With r²SCAN+SOC, we obtain for KLiRbIrH$_6$ (space group F$\bar{4}$3m) a unit cell volume (Z = 4) of 567.8 Å³.
With MACE-MPA-0 (machine-learned potential), we obtain for SnGeSi$_{10}$ (space group Pm) a unit cell volume (Z = 1) of 261.6 Å³.
With DFT-PBEsol, we obtain for In$_2$TlGaTe$_4$ (space group I222) a unit cell volume of 476.2 Å³, a number of atoms in the cell of 16 and a volume per atom of 29.76 Å³.
Calculations on La$_3$In$_5$O$_{12}$ (space group Ia$\bar{3}$d) with r²SCAN0 yield a unit-cell volume of 2349 Å³ and a number of formula units Z of 8.
With DFT-r2SCAN, we obtain for Mg2NiGa3 (space group R-3m) a unit cell volume (hexagonal axes, Z = 3) of 286.8 Å³.
With r²SCAN+rVV10, we obtain for GeAs$_2$O$_7$ (space group R$\bar{3}$c) a unit cell volume (hexagonal axes, Z = 6) of 804.0 Å³.
Calculations on YNi2Ga (space group Pnma) with r²SCAN+rVV10 yield a volume of the unit cell of 251.2 Å³, a number of formula units Z of 4 and a volume per atom of 15.70 Å³.
With rev-vdW-DF2, we obtain for ordered HgSe$_{0.75}$S$_{0.25}$ (space group Cc) a unit cell volume of 850.7 Å³ and a number of atoms in the cell of 32.